Computed values

r²SCAN+rVV10 gives 2H-MoSeS a Pugh's ratio B/G of 1.45, a compressional wave velocity of 4.20 km/s, a transverse sound velocity of 2.52 km/s, a mean acoustic wave velocity of 2.78 km/s, a θ_D of 309 K and a κ_min of 0.71 W/mK.

r²SCAN gives La2InO2 [I4/mmm] a Pugh's ratio B/G of 1.79, a compressional wave velocity of 4.06 km/s, a transverse sound velocity of 2.30 km/s, a mean acoustic wave velocity of 2.55 km/s, a θ_D of 264 K and a κ_min of 0.58 W/mK.

r²SCAN+rVV10 gives C12H20Cl8N2Ni3O2 [#2] a Pugh's ratio B/G of 2.13, a compressional wave velocity of 3.90 km/s, a transverse sound velocity of 2.09 km/s, a mean acoustic wave velocity of 2.34 km/s, a θ_D of 307 K and a κ_min of 0.88 W/mK.

r²SCAN predicts that Ti3CrCu2S8 [#166] (remark: metallic, and in good metals electrons carry most of the heat) has a Pugh's ratio B/G of 2.30, a compressional wave velocity of 6.28 km/s, a transverse sound velocity of 3.29 km/s, a mean acoustic wave velocity of 3.68 km/s, a θ_D of 421 K and a κ_min of 1.1 W/mK.

r²SCAN gives Ni3Zr2Sc [#123] (remark: metallic, and in good metals electrons carry most of the heat) a Pugh's ratio B/G of 3.32, a compressional wave velocity of 5.01 km/s, a transverse sound velocity of 2.32 km/s, a mean acoustic wave velocity of 2.62 km/s, a θ_D of 308 K and a κ_min of 0.84 W/mK.

r²SCAN gives V5PdPt4 [P4/mmm] (remark: metallic, and in good metals electrons carry most of the heat) a Pugh's ratio B/G of 1.70, a compressional wave velocity of 5.30 km/s, a transverse sound velocity of 3.05 km/s, a mean acoustic wave velocity of 3.38 km/s, a θ_D of 416 K and a κ_min of 1.1 W/mK.

r²SCAN gives Ag3InAs2O8 [#12] a Pugh's ratio B/G of 5.25, a compressional wave velocity of 4.41 km/s, a transverse sound velocity of 1.72 km/s, a mean acoustic wave velocity of 1.95 km/s, a θ_D of 244 K and a κ_min of 0.77 W/mK.

r²SCAN gives Al2InCa5 [#140] (remark: metallic, and in good metals electrons carry most of the heat) a Pugh's ratio B/G of 1.63, a compressional wave velocity of 4.77 km/s, a transverse sound velocity of 2.77 km/s, a mean acoustic wave velocity of 3.08 km/s, a θ_D of 289 K and a κ_min of 0.57 W/mK.

r²SCAN predicts that SrPd5Te2 [Immm] (remark: metallic, and in good metals electrons carry most of the heat) has a Pugh's ratio B/G of 5.73, a compressional wave velocity of 3.68 km/s, a transverse sound velocity of 1.38 km/s, a mean acoustic wave velocity of 1.57 km/s, a θ_D of 171 K and a κ_min of 0.48 W/mK.

r²SCAN predicts that ZnSr2N2 [#139] has a Pugh's ratio B/G of 1.92, a compressional wave velocity of 5.12 km/s, a transverse sound velocity of 2.84 km/s, a mean acoustic wave velocity of 3.16 km/s, a θ_D of 353 K and a κ_min of 0.84 W/mK.

r²SCAN+rVV10 predicts that YRhBi2 [I4/mmm] (remark: metallic, and in good metals electrons carry most of the heat) has a Pugh's ratio B/G of 2.91, a compressional wave velocity of 3.26 km/s, a transverse sound velocity of 1.59 km/s, a mean acoustic wave velocity of 1.78 km/s, a θ_D of 183 K and a κ_min of 0.42 W/mK.

r²SCAN gives NdRhSn [P-62m] (remark: metallic, and in good metals electrons carry most of the heat) a Pugh's ratio B/G of 3.23, a compressional wave velocity of 4.08 km/s, a transverse sound velocity of 1.91 km/s, a mean acoustic wave velocity of 2.15 km/s, a θ_D of 228 K and a κ_min of 0.56 W/mK.

r²SCAN predicts that CrZr6Sb2 [#189] (remark: metallic, and in good metals electrons carry most of the heat) has a Pugh's ratio B/G of 1.84, a compressional wave velocity of 5.08 km/s, a transverse sound velocity of 2.85 km/s, a mean acoustic wave velocity of 3.17 km/s, a θ_D of 337 K and a κ_min of 0.77 W/mK.

r²SCAN gives Zn2CuPt [#139] (remark: metallic, and in good metals electrons carry most of the heat) a Pugh's ratio B/G of 3.53, a compressional wave velocity of 4.33 km/s, a transverse sound velocity of 1.97 km/s, a mean acoustic wave velocity of 2.22 km/s, a θ_D of 278 K and a κ_min of 0.82 W/mK.

r²SCAN gives Al3W2Ge [#1] (remark: metallic, and in good metals electrons carry most of the heat) a Pugh's ratio B/G of 1.76, a compressional wave velocity of 5.75 km/s, a transverse sound velocity of 3.27 km/s, a mean acoustic wave velocity of 3.63 km/s, a θ_D of 438 K and a κ_min of 1.1 W/mK.

r²SCAN+rVV10 predicts that BaCaPdAl [R3m] (remark: metallic, and in good metals electrons carry most of the heat) has a Pugh's ratio B/G of 3.64, a compressional wave velocity of 2.86 km/s, a transverse sound velocity of 1.28 km/s, a mean acoustic wave velocity of 1.45 km/s, a θ_D of 134 K and a κ_min of 0.29 W/mK.

r²SCAN+U predicts that CaCoTeO6 [C2] has a Pugh's ratio B/G of 1.95, a compressional wave velocity of 6.38 km/s, a transverse sound velocity of 3.52 km/s, a mean acoustic wave velocity of 3.93 km/s, a θ_D of 507 K and a κ_min of 1.4 W/mK.

r²SCAN+rVV10 gives Bi2AuY [#129] (remark: metallic, and in good metals electrons carry most of the heat) a Pugh's ratio B/G of 3.32, a compressional wave velocity of 2.99 km/s, a transverse sound velocity of 1.39 km/s, a mean acoustic wave velocity of 1.56 km/s, a θ_D of 158 K and a κ_min of 0.37 W/mK.

r²SCAN gives ScZr2Ga [P4/mmm] (remark: metallic, and in good metals electrons carry most of the heat) a Pugh's ratio B/G of 2.00, a compressional wave velocity of 4.87 km/s, a transverse sound velocity of 2.67 km/s, a mean acoustic wave velocity of 2.97 km/s, a θ_D of 324 K and a κ_min of 0.76 W/mK.

r²SCAN predicts that SnGa3Ag4Ba2 [#115] (remark: metallic, and in good metals electrons carry most of the heat) has a Pugh's ratio B/G of 3.22, a compressional wave velocity of 3.32 km/s, a transverse sound velocity of 1.55 km/s, a mean acoustic wave velocity of 1.75 km/s, a θ_D of 180 K and a κ_min of 0.43 W/mK.

r²SCAN gives MgSc [#129] (remark: metallic, and in good metals electrons carry most of the heat) a Pugh's ratio B/G of 1.50, a compressional wave velocity of 6.13 km/s, a transverse sound velocity of 3.65 km/s, a mean acoustic wave velocity of 4.04 km/s, a θ_D of 418 K and a κ_min of 0.90 W/mK.

r²SCAN gives Co2DyGe2 [#139] (remark: metallic, and in good metals electrons carry most of the heat) a Pugh's ratio B/G of 1.70, a compressional wave velocity of 4.98 km/s, a transverse sound velocity of 2.86 km/s, a mean acoustic wave velocity of 3.18 km/s, a θ_D of 378 K and a κ_min of 0.95 W/mK.

r²SCAN gives PuAg3Li2O6 [#12] a Pugh's ratio B/G of 3.20, a compressional wave velocity of 3.87 km/s, a transverse sound velocity of 1.82 km/s, a mean acoustic wave velocity of 2.04 km/s, a θ_D of 260 K and a κ_min of 0.76 W/mK.

r²SCAN predicts that Zn8Cu2Ru [#12] (remark: metallic, and in good metals electrons carry most of the heat) has a Pugh's ratio B/G of 2.87, a compressional wave velocity of 4.66 km/s, a transverse sound velocity of 2.27 km/s, a mean acoustic wave velocity of 2.55 km/s, a θ_D of 321 K and a κ_min of 0.92 W/mK.